Calculated properties

At the r²SCAN level, Ti₂Nb₃Ru [P6₃/mmc] shows an unscreened Drude ħω_p of 3.12 eV, a minimum Drude plasma frequency over polarization directions of 2.42 eV, a position of the lowest plasmon resonance of 18.25 eV, a quasi-static Q_LSPR (−ε_1/ε_2) at 633 nm of 0.22, an α_s (opaque sample) of 36 % and a T_lum (film thickness 10 nm) of 18 %.
According to SevenNet-0 (machine-learned potential), PbSWO₆ [P3] (same cell size and shape as BaSWO₆) (remark: doubtful: it relaxed to a cell whose proportions differ from the given one's by over 8%) has a lowest ω_opt(Γ) (< 0 if imaginary) of 50.64 cm⁻¹.
At the r2SCAN+SOC level, Sc₂AsTe [R3̄m] (+3% axial strain in the [112̄0] direction) shows a N(E) within ~0.2 eV of E_F of 0.493 states/eV per atom and an average v_F of 4.445 10⁵ m/s.
At the r2SCAN with HSE06 band edges level, GaN(0001̄) with a NbAl₃ overlayer (remark: this method failed its lab check) shows an n-type barrier height of 0.18 eV and a p-type barrier height of 2.97 eV.